DFT results

[DFT (r2SCAN)] RhPt3 in Pm-3m: volume of the unit cell (4 atoms) = 59.59 Å³, volume per atom = 14.90 Å³
[DFT (r2SCAN)] InSb2 in P-3m1: unit cell volume (Z = 1) = 86.75 Å³
[DFT (PBE)] Cd2Zn2SSeTe2 in Pmm2: volume of the unit cell = 228.7 Å³, number of formula units Z = 1
[PET-OMat-S (machine-learned potential)] CuNi2AuSn2 in P-3m1: volume of the unit cell (Z = 1) = 93.99 Å³